DFT results

Formula, Symmetry, Functional, Result
SrAg3Au2, P6/mmm, r2SCAN, unscreened plasma energy of free electrons 6.70 eV; least unscreened plasma energy over polarisations 5.45 eV; lowest plasmon 3.20 eV; width of clear window above plasmon 0.00 eV; plasmonic quality −ε1/ε2 at 633 nm 0.84; sunlight absorbed by an opaque piece 28 %
Sn4PTe2Se, P2/m, r2SCAN+rVV10, unscreened plasma energy of free electrons 4.11 eV; least unscreened plasma energy over polarisations 3.73 eV; lowest plasmon 15.47 eV; plasmonic quality −ε1/ε2 at 633 nm 0.27; sunlight absorbed by an opaque piece 34 %; daylight through a 10 nm film 10 %
ordered ZrFeRhGa₀.₅Al₀.₅, "P-4m2, no. 115", r2SCAN, unscreened plasma energy of free electrons 2.92 eV; least unscreened plasma energy over polarisations 2.76 eV; lowest plasmon 15.68 eV; sunlight absorbed by an opaque piece 49 %; daylight through a 10 nm film 27 %; width of hyperbolic range 0.00 eV
BaCoRuAs₂, "I-4m2, no. 119", r2SCAN, unscreened plasma energy of free electrons 3.18 eV; least unscreened plasma energy over polarisations 2.28 eV; lowest plasmon 12.01 eV; sunlight absorbed by an opaque piece 53 %; daylight through a 10 nm film 35 %; width of hyperbolic range 0.00 eV
RhPt₃Zn₄, "P4/mmm, no. 123", r2SCAN, unscreened plasma energy of free electrons 5.67 eV; least unscreened plasma energy over polarisations 5.38 eV; lowest plasmon 19.47 eV; plasmonic quality −ε1/ε2 at 633 nm 0.16; sunlight absorbed by an opaque piece 39 %; daylight through a 10 nm film 26 %
Ni₅AlSi, "P4/mmm, no. 123", r2SCAN, unscreened plasma energy of free electrons 3.98 eV; least unscreened plasma energy over polarisations 3.76 eV; lowest plasmon 17.85 eV; plasmonic quality −ε1/ε2 at 633 nm 0.59; sunlight absorbed by an opaque piece 36 %; daylight through a 10 nm film 25 %
Ta₅W₄Pt, "P4/mmm, no. 123", r2SCAN, unscreened plasma energy of free electrons 4.69 eV; least unscreened plasma energy over polarisations 3.97 eV; lowest plasmon 23.52 eV; plasmonic quality −ε1/ε2 at 633 nm 0.17; sunlight absorbed by an opaque piece 36 %; daylight through a 10 nm film 22 %
Sr₃PtAu, "Cmmm, no. 65", r2SCAN, unscreened plasma energy of free electrons 2.02 eV; least unscreened plasma energy over polarisations 1.80 eV; lowest plasmon 7.25 eV; plasmonic quality −ε1/ε2 at 633 nm 0.50; sunlight absorbed by an opaque piece 47 %; daylight through a 10 nm film 52 %
Hf₂AgIn₃, "P4/mmm, no. 123", r2SCAN, unscreened plasma energy of free electrons 4.47 eV; least unscreened plasma energy over polarisations 3.88 eV; lowest plasmon 13.28 eV; sunlight absorbed by an opaque piece 43 %; daylight through a 10 nm film 20 %; width of hyperbolic range 0.00 eV
LaCu5Si3, Cmcm, r2SCAN, unscreened plasma energy of free electrons 3.75 eV; least unscreened plasma energy over polarisations 2.90 eV; lowest plasmon 15.52 eV; plasmonic quality −ε1/ε2 at 633 nm 0.03; sunlight absorbed by an opaque piece 40 %; daylight through a 10 nm film 24 %
NiAs-type PtSb, -, r2SCAN, unscreened plasma energy of free electrons 6.52 eV; plasmonic quality −ε1/ε2 at 633 nm 0.79; sunlight absorbed by an opaque piece 29 %; daylight through a 10 nm film 25 %; mean interband ε2 from 800 to 2500 nm 42
ordered Ba₀.₅Ca₀.₅AuAl, "P-3m1, no. 164", r2SCAN, unscreened plasma energy of free electrons 4.42 eV; least unscreened plasma energy over polarisations 1.47 eV; lowest plasmon 3.22 eV; width of clear window above plasmon 0.00 eV; plasmonic quality −ε1/ε2 at 633 nm 0.57; sunlight absorbed by an opaque piece 37 %
CaCo₂CP, "Cmcm, no. 63", r2SCAN, unscreened plasma energy of free electrons 3.55 eV; least unscreened plasma energy over polarisations 2.82 eV; lowest plasmon 7.79 eV; sunlight absorbed by an opaque piece 49 %; daylight through a 10 nm film 23 %; width of hyperbolic range 0.00 eV
ScHf₂NbC₄, "P2/m, no. 10", r2SCAN, unscreened plasma energy of free electrons 3.44 eV; least unscreened plasma energy over polarisations 3.35 eV; lowest plasmon 21.49 eV; sunlight absorbed by an opaque piece 51 %; daylight through a 10 nm film 30 %; width of hyperbolic range 0.00 eV
Au₄AlP₁₀, "R3m, no. 160", r2SCAN, unscreened plasma energy of free electrons 1.83 eV; least unscreened plasma energy over polarisations 0.81 eV; lowest plasmon 18.20 eV; sunlight absorbed by an opaque piece 62 %; daylight through a 10 nm film 37 %; width of hyperbolic range 0.00 eV
Cu₃ZnGe, "P-1, no. 2", r2SCAN, unscreened plasma energy of free electrons 5.67 eV; least unscreened plasma energy over polarisations 4.80 eV; lowest plasmon 14.79 eV; plasmonic quality −ε1/ε2 at 633 nm 0.80; sunlight absorbed by an opaque piece 27 %; daylight through a 10 nm film 22 %